Simulation summary

compound, space group, method, result
CaMg2AsN, P4/mmm, r2SCAN meta-GGA, cell volume (Z = 1) 85.80 Å³
Al₅Sb₃As₂, No. 8, BEEF-vdW, cell volume 552.7 Å³; number of atoms in the cell 20
Au₂RbBr₇, No. 1, r2SCAN+rVV10, cell volume (10 atoms) 311.8 Å³; volume per atom 31.18 Å³
Sc₂AsPO₆, No. 160, r2SCAN meta-GGA, "cell volume (hexagonal axes, Z = 3) 431.2 Å³"
InGe₂, No. 164, r2SCAN meta-GGA, cell volume 1925 Å³; number of atoms in the cell 78
AgPdSc₂, No. 123, r2SCAN+SOC, cell volume 75.55 Å³; number of formula units Z 1
Zn₂Sn₃MgO₆, No. 156, SevenNet-0 (machine-learned potential), cell volume (12 atoms) 196.7 Å³
PdKRbTeO₅, No. 11, r2SCAN meta-GGA, cell volume 545.0 Å³; number of formula units Z 4